Task: estimate the r²SCAN result for K2SO4 [Fd-3m].
Answer: conventional cell volume (Z = 8) 831.6 Å³ and volume per atom 14.85 Å³

Q: What does HSEsol give for Ga₂Mg₃Rh [Immm] (remark: doubtful: it relaxed to a cell whose proportions differ from the given one's by over 8%)?
A: The conventional cell volume (Z = 2) is 211.3 Å³.

Task: estimate the r²SCAN+rVV10 result for CuS₄SbTi [C2/m].
Answer: conventional cell volume (Z = 4) 632.8 Å³

Q: What does GGA-PBEsol give for CdF₆Hf [R3̄]?
A: The conventional cell volume (hexagonal axes, Z = 3) is 444.1 Å³.

Task: estimate the HSE result for Ti3C2V [P63/mmc].
Answer: conventional cell volume 146.3 Å³, number of atoms in the cell 12 and volume per atom 12.19 Å³

Task: estimate the HISS result for HfIr₃ [Pm3̄m].
Answer: conventional cell volume 60.19 Å³, number of formula units Z 1 and volume per atom 15.05 Å³

Task: estimate the r²SCAN result for Au₂CuIn [P3m1].
Answer: conventional cell volume (4 atoms) 70.05 Å³

Q: What does r²SCAN give for N₄Sc₂Zr₃ [P3̄m1]?
A: The conventional cell volume is 118.2 Å³, the number of atoms in the cell is 9 and the volume per atom is 13.13 Å³.

Task: estimate the LDA result for AlMnMoW [F4̄3m] (remark: doubtful).
Answer: conventional cell volume (16 atoms) 218.3 Å³

Q: What does r²SCAN give for PaPt₂Th [P2₁/c]?
A: The conventional cell volume (16 atoms) is 377.1 Å³.

Task: estimate the rev-vdW-DF2 result for MnNiS2 [P-4m2].
Answer: conventional cell volume 64.35 Å³, number of formula units Z 1 and volume per atom 16.09 Å³

Q: What does TM give for BCaMg₂N₃ [P6₃/mmc]?
A: The conventional cell volume is 200.1 Å³ and the number of atoms in the cell is 14.

Q: What does HSE give for Ag₂LiNbSe₄ [P4̄2m]?
A: The conventional cell volume (Z = 1) is 245.3 Å³.

Task: estimate the r²SCAN result for Ni₂RbSe₂ [I4/mmm].
Answer: conventional cell volume 212.9 Å³ and number of formula units Z 2

Q: What does HSE06+D3(BJ) give for Bi₂OSe₂ [C2/m]?
A: The conventional cell volume (20 atoms) is 472.0 Å³ and the volume per atom is 23.60 Å³.

Task: estimate the GGA-PBEsol result for PdPtSe₂Te₂ [Pm].
Answer: conventional cell volume (Z = 1) 129.8 Å³

Q: What does PET-OMat-S (machine-learned potential) give for Co₂Cu₂Ni₃ [I4mm]?
A: The conventional cell volume is 155.0 Å³, the number of formula units Z is 2 and the volume per atom is 11.07 Å³.

Q: What does r²SCAN+U+rVV10 give for FeO₄₁V₁₆ [Pmm2]?
A: The conventional cell volume is 702.4 Å³ and the number of formula units Z is 1.

Task: estimate the r²SCAN+rVV10 result for Y5CuTe4 [I4/m].
Answer: conventional cell volume 562.8 Å³, number of formula units Z 2 and volume per atom 28.14 Å³

Q: What does B3LYP give for Ga₄GePb₄S₁₂ [P4̄2₁c]?
A: The conventional cell volume (Z = 2) is 1118 Å³.

Q: What does r²SCAN give for Sc3OS [Cmcm]?
A: The conventional cell volume is 328.2 Å³ and the number of atoms in the cell is 20.

Task: estimate the PET-MAD-S 1.6 (machine-learned potential) result for CuPt-ordered copper gallium sulfide.
Answer: conventional cell volume (hexagonal axes) 206.6 Å³ and number of atoms in the cell 12

Task: estimate the AM05 result for AlRuNi2C [P4/mmm].
Answer: conventional cell volume (5 atoms) 55.52 Å³

Task: estimate the r²SCAN result for Ge₂MgSr₃ [Ibam].
Answer: conventional cell volume 754.3 Å³, number of atoms in the cell 24 and volume per atom 31.43 Å³

Q: What does HSE give for C₂CuN₂Tl [P2₁/c]?
A: The conventional cell volume (Z = 4) is 531.6 Å³.

Task: estimate the MACE-MPA-0+D3(BJ) (machine-learned potential) result for tin dioxide [P3₂21].
Answer: conventional cell volume 142.3 Å³ and number of atoms in the cell 9

Q: What does vdW-DF3-opt2 give for S₄Sb₃ [R3̄m]?
A: The conventional cell volume (hexagonal axes) is 510.4 Å³, the number of formula units Z is 3 and the volume per atom is 24.31 Å³.

Task: estimate the PET-OMat-S (machine-learned potential) result for Fe₅Sn [C2/m].
Answer: conventional cell volume (12 atoms) 156.8 Å³

Task: estimate the LDA result for cubic ZrO2 [Fm-3m].
Answer: conventional cell volume (12 atoms) 128.1 Å³ and volume per atom 10.67 Å³

Q: What does HSE give for As₄GeHg₂Si [I4̄2m]?
A: The conventional cell volume is 397.4 Å³, the number of atoms in the cell is 16 and the volume per atom is 24.84 Å³.

Task: estimate the r²SCAN+U result for B₂CoMgO₅ [P1̄].
Answer: conventional cell volume 172.8 Å³ and number of atoms in the cell 18

Task: estimate the HSE06+D3 result for spinel germanium nitride.
Answer: conventional cell volume (Z = 8) 538.2 Å³